Calculated properties

## AsCl<sub>4</sub>Hg<sub>6</sub>P<sub>3</sub> (P1)
HSE06+D3 results
energy relative to the composition-weighted average of Hg<sub>3</sub>As<sub>2</sub>Cl<sub>2</sub> and Hg<sub>3</sub>P<sub>2</sub>Cl<sub>2</sub> in their P-1 forms: 2.645 meV per atom